CaZnGa in C2/m was studied in r2SCAN, where its permittivity at 633 nm (ε1) equals -0.51 and its permittivity at 633 nm (ε2) equals 25.
Within r2SCAN, Ni₃B in Pnma is found to have a permittivity at 633 nm (ε1) of -8.6 and a permittivity at 633 nm (ε2) of 20.
RuNiFeV in Pmmm was studied in r2SCAN, where its permittivity at 633 nm (ε1) equals 4.7 and its permittivity at 633 nm (ε2) equals 48.
La3SnO in Cmmm was studied in r²SCAN+rVV10, where its permittivity at 633 nm (ε1) equals -0.64 and its permittivity at 633 nm (ε2) equals 15.
Within r2SCAN, AuCaSb in P6₃/mmc is found to have a permittivity at 633 nm (ε1) of 11 and a permittivity at 633 nm (ε2) of 24.
Ni₂Sr₃Ge₄ in C2/m was studied in r2SCAN, where its permittivity at 633 nm (ε1) equals -0.36 and its permittivity at 633 nm (ε2) equals 11.
Within r2SCAN, Ni₄Y₃B₄N₃ in I4/mmm is found to have a permittivity at 633 nm (ε1) of 3.8 and a permittivity at 633 nm (ε2) of 9.3.
Within r²SCAN+U, Co₂Bi₂O₇ in Fd3̄m is found to have a permittivity at 633 nm (ε1) of 1.1 and a permittivity at 633 nm (ε2) of 8.9.
Within r²SCAN+rVV10, HgCdTeSe in R3m is found to have a permittivity at 633 nm (ε1) of 11 and a permittivity at 633 nm (ε2) of 4.0.
Within r2SCAN, Rh₄La₂Ge₃ in Cmce is found to have a permittivity at 633 nm (ε1) of 5.6 and a permittivity at 633 nm (ε2) of 20.
Al₂CuTi in P4/mmm was studied in r2SCAN, where its permittivity at 633 nm (ε1) equals 4.4 and its permittivity at 633 nm (ε2) equals 15.
Within r2SCAN, Ga₃Co₅ in Cmmm is found to have a permittivity at 633 nm (ε1) of -4.9 and a permittivity at 633 nm (ε2) of 14.
Within r2SCAN, Rh₃LiSi₂ in P3̄m1 is found to have a permittivity at 633 nm (ε1) of 3.6 and a permittivity at 633 nm (ε2) of 14.
BaPt2Ge2 in C2/c was studied in r2SCAN, where its permittivity at 633 nm (ε1) equals 0.23 and its permittivity at 633 nm (ε2) equals 14.
Within r2SCAN, Nb₂Sr₂O₅N in P4/mmm is found to have a permittivity at 633 nm (ε1) of 2.3 and a permittivity at 633 nm (ε2) of 0.31.
Within r2SCAN, RuCo₂Cr in P4/mmm is found to have a permittivity at 633 nm (ε1) of 7.5 and a permittivity at 633 nm (ε2) of 48.
Within r2SCAN, ZnIrNiMg in F4̄3m is found to have a permittivity at 633 nm (ε1) of -8.2 and a permittivity at 633 nm (ε2) of 18.
Within r2SCAN, Sn₄Cu₄Ca₃ in C2/m is found to have a permittivity at 633 nm (ε1) of -4.2 and a permittivity at 633 nm (ε2) of 14.
Al₂PdNi₂ in P4/mbm was studied in r2SCAN, where its permittivity at 633 nm (ε1) equals -4.6 and its permittivity at 633 nm (ε2) equals 14.
Within r2SCAN, Ni3Zn2P in R-3m is found to have a permittivity at 633 nm (ε1) of -6.5 and a permittivity at 633 nm (ε2) of 20.
Within r2SCAN, Cu₃Mg₂Sc₃ in Immm is found to have a permittivity at 633 nm (ε1) of -8.3 and a permittivity at 633 nm (ε2) of 13.
NbIrAuZn in P4mm was studied in r2SCAN, where its permittivity at 633 nm (ε1) equals 2.7 and its permittivity at 633 nm (ε2) equals 25.
Ag₅SrSe₄ in Immm was studied in r2SCAN, where its permittivity at 633 nm (ε1) equals 5.5 and its permittivity at 633 nm (ε2) equals 2.0.
Within r2SCAN, Ba2MgAg4Ge3 in P-4m2 is found to have a permittivity at 633 nm (ε1) of -4.7 and a permittivity at 633 nm (ε2) of 13.